We ran HSE06 on Ca2Sb [I4/mmm] and found that its conduction-band effective mass along the lightest axis is 0.52 mₑ, its maximum electron effective mass m*$_{e}$,max over all directions is 2.9 mₑ, its n-type DOS effective mass is 1.2 mₑ, its conduction band effective density of states N$_{c}$ at 300 K is 3.4e+19 cm⁻³, its effective hole mass is 1.2 mₑ and its effective mass of holes m$_{h}$ along the lowest-mass direction is 1.1 mₑ.
We ran HSE06+SOC on AsBi$_{3}$Te$_{6}$ [R3m] and found that its conduction-band effective mass along the lightest axis is 0.090 mₑ, its maximum electron effective mass m*$_{e}$,max over all directions is 2.2 mₑ, its n-type DOS effective mass is 0.27 mₑ, its conduction band effective density of states N$_{c}$ at 300 K is 3.5e+18 cm⁻³, its effective hole mass is 0.18 mₑ and its effective mass of holes m$_{h}$ along the lowest-mass direction is 0.15 mₑ.
We ran HSE06 on BaCrS2 [P4/nmm] and found that its conduction-band effective mass along the lightest axis is 0.72 mₑ, its n-type DOS effective mass is 2.4 mₑ, its conduction band effective density of states N$_{c}$ at 300 K is 9.5e+19 cm⁻³, its effective hole mass is 2.2 mₑ, its effective mass of holes m$_{h}$ along the lowest-mass direction is 1.7 mₑ and its m$_{h}$* in the heaviest direction is 4.6 mₑ.